Simulation summary

r2SCAN+U predicts that monoclinic Mn$_2$Nb$_3$VO$_{12}$ in Pc, monoclinic has a unit cell volume (Z = 2) of 411.5 Å³.

r2SCAN gives orthorhombic CsReO$_4$ a unit-cell volume of 493.4 Å³ and a number of atoms in the cell of 24.